DFT results

| formula | space group | theory | result |
|---|---|---|---|
| monoclinic PaSc2Tl3Te6 | C2/m | r²SCAN+rVV10 | cell volume (Z = 2) 779.3 Å³ |
| tetragonal Zn2Fe6C | P4/mmm | DFT-r2SCAN | cell volume (Z = 1) 103.1 Å³ |